## CsCuAm2Se4 (space group Cmcm, no. 63)
r²SCAN+rVV10 results
mean Bader charge on cesium atoms: 0.77 e
mean Bader charge on copper atoms: 0.40 e
mean Bader charge on americium atoms: 1.59 e
mean Bader charge on selenium atoms: -1.09 e

## Ba8AgSn2 (space group C2/m, no. 12)
r2SCAN results
N(EF) including spin-orbit coupling: 0.36 per eV per atom